First-principles data

At the r2SCAN level, triclinic SrSc2SiO6 (space group P-1) shows a volume of the unit cell (40 atoms) of 510.8 Å³ and a volume per atom of 12.77 Å³. According to SG4, tetragonal Ta2MoZn2 (space group P4/mbm) has a volume of the unit cell (10 atoms) of 155.0 Å³. According to r2SCAN, monoclinic lutetium orthotantalate (space group P2/c) has a volume of the unit cell (Z = 2) of 170.5 Å³ and a volume per atom of 14.21 Å³. At the SevenNet-l3i5 (machine-learned potential) level, ZrNbO4 (space group P21212) shows a volume of the unit cell of 151.5 Å³ and a number of atoms in the cell of 12. According to MACE-MPA-0 (machine-learned potential), tetragonal TaTiN (space group P4/nmm) has a volume of the unit cell (6 atoms) of 76.39 Å³. According to HSEsol, inverse spinel cobalt gallate (space group Imma) has a volume of the unit cell of 279.2 Å³, a number of formula units Z of 4 and a volume per atom of 9.970 Å³. At the PBE+D3(BJ) level, rhombohedral HfZrTiSe6 (space group R3) shows a volume of the unit cell (hexagonal axes, Z = 3) of 621.7 Å³ and a volume per atom of 23.03 Å³. At the SevenNet-0 (machine-learned potential) level, tetragonal lanthanum oxide iodide (space group P4/nmm) shows a volume of the unit cell (Z = 2) of 169.7 Å³. According to LAK, trigonal TiTa2Mo6 (space group P-31m) has a volume of the unit cell (9 atoms) of 151.7 Å³. According to r2SCAN, monoclinic Ca2Nb3O8 (space group C2/m) has a volume of the unit cell (Z = 2) of 346.1 Å³. At the MACE-MPA-0+D3(BJ) (machine-learned potential) level, orthorhombic ordered BaPdSe0.5S1.5 (space group Ima2) shows a volume of the unit cell (32 atoms) of 813.4 Å³ and a volume per atom of 25.42 Å³. According to HSE06+D3, trigonal Bi4As2Se3 (space group P-3m1) has a volume of the unit cell (Z = 1) of 251.0 Å³. According to PBEsol, PdRu3Si4 (space group Amm2) has a volume of the unit cell (Z = 2) of 211.3 Å³ and a volume per atom of 13.20 Å³. According to PET-MAD-S 1.6 (machine-learned potential), FeB-type titanium monoboride has a volume of the unit cell (Z = 4) of 85.12 Å³. According to PBEsol, rhombohedral Ca3Ce3CdPb (space group R-3m) has a volume of the unit cell (hexagonal axes) of 689.5 Å³, a number of formula units Z of 3 and a volume per atom of 28.73 Å³. At the r2SCAN level, tetragonal NaIr2As2 (space group I4/mmm) shows a volume of the unit cell (10 atoms) of 198.1 Å³ and a volume per atom of 19.81 Å³.